First-principles data

According to Boltzmann equation in PET-MAD, on a structure that the potential relaxed and DFT didn't, CdAlSbTe (R3m, rhombohedral) (temperature: 300) has an off-diagonal fraction κ_OD/κ_L at 300 K (phonon Boltzmann transport, MLFF) of 0.62 %, a τ_4ph⁻¹/τ_tot⁻¹ for heat-carrying phonons at T = 300 K (machine-learned potential, Boltzmann equation) of 19.8 %, a phonon mean free path at 50% cumulative lattice thermal conductivity at 300 K (BTE, machine-learning potential) of 65.8 nm, a κ_L along a at 300 K (MLIP, BTE) of 9.18 W/m-K, a MLIP-based phonon thermal conductivity in the b direction at 300 K from Boltzmann transport theory of 9.18 W/m-K and a lattice thermal conductivity κ_L in the c direction at 300 K from the phonon BTE with a machine learning interatomic potential of 6.66 W/m-K.

According to Boltzmann equation in PET-OMat, on a structure that the potential relaxed and DFT didn't, PbCoSiO4 (P63, hexagonal) (temperature: 300) has an off-diagonal fraction κ_OD/κ_L at 300 K (phonon Boltzmann transport, MLFF) of 69.32 %, a τ_4ph⁻¹/τ_tot⁻¹ for heat-carrying phonons at T = 300 K (machine-learned potential, Boltzmann equation) of 29.7 %, a phonon mean free path at 50% cumulative lattice thermal conductivity at 300 K (BTE, machine-learning potential) of 3.1 nm, a κ_L along a at 300 K (MLIP, BTE) of 0.54 W/m-K, a MLIP-based phonon thermal conductivity in the b direction at 300 K from Boltzmann transport theory of 0.54 W/m-K and a lattice thermal conductivity κ_L in the c direction at 300 K from the phonon BTE with a machine learning interatomic potential of 0.68 W/m-K.

At the Boltzmann equation in PET-MAD, on a structure that the potential relaxed and DFT didn't level, ZnAl2SiAs4 (P-42m) (temperature: 300) shows an off-diagonal fraction κ_OD/κ_L at 300 K (phonon Boltzmann transport, MLFF) of 0.29 %, a τ_4ph⁻¹/τ_tot⁻¹ for heat-carrying phonons at T = 300 K (machine-learned potential, Boltzmann equation) of 13.0 %, a phonon mean free path at 50% cumulative lattice thermal conductivity at 300 K (BTE, machine-learning potential) of 245.7 nm, a κ_L along a at 300 K (MLIP, BTE) of 36.21 W/m-K, a MLIP-based phonon thermal conductivity in the b direction at 300 K from Boltzmann transport theory of 36.21 W/m-K and a lattice thermal conductivity κ_L in the c direction at 300 K from the phonon BTE with a machine learning interatomic potential of 38.07 W/m-K.

At the Boltzmann equation in PET-MAD, on a structure that the potential relaxed and DFT didn't level, Sr3Ta2Si2N8 (Pca21, orthorhombic) (temperature: 300) shows an off-diagonal fraction κ_OD/κ_L at 300 K (phonon Boltzmann transport, MLFF) of 34.39 %, a τ_4ph⁻¹/τ_tot⁻¹ for heat-carrying phonons at T = 300 K (machine-learned potential, Boltzmann equation) of 9.1 %, a phonon mean free path at 50% cumulative lattice thermal conductivity at 300 K (BTE, machine-learning potential) of 16.0 nm, a κ_L along a at 300 K (MLIP, BTE) of 1.13 W/m-K, a MLIP-based phonon thermal conductivity in the b direction at 300 K from Boltzmann transport theory of 1.16 W/m-K and a lattice thermal conductivity κ_L in the c direction at 300 K from the phonon BTE with a machine learning interatomic potential of 1.65 W/m-K.